Computed values

Crystal & Symmetry & Method & Cell volume (26 atoms) [Å³] & Volume per atom [Å³] \\
\hline
Ca2Hf3O8 & C2/m, #12 & MS0 & 365.5 & 14.06 \\